First-principles data

When the (110) surface of ErPtBi [F-43m] (ending in ErPtBi over ErPtBi) is calculated with DFT-r2SCAN, the Er surface-atom displacement along the outward normal, referenced to the slab center is -0.11 Å, the Pt surface-atom displacement along the outward normal, referenced to the slab center is -0.21 Å and the Bi surface-atom displacement along the outward normal, referenced to the slab center is 0.23 Å.
When a MnSc2O4(100) slab [No. 227] (outermost layer a half-occupied layer of Mn, subsurface 2 O) is calculated with r2SCAN+U, the Mn surface-atom displacement along the outward normal, referenced to the slab center is -0.72 Å.
When an Er5Au2Bi(001) slab [No. 140] (outermost layer a half-occupied layer of Bi, subsurface 2 Er) is calculated with DFT-r2SCAN, the Bi surface-atom displacement along the outward normal, referenced to the slab center is -0.08 Å.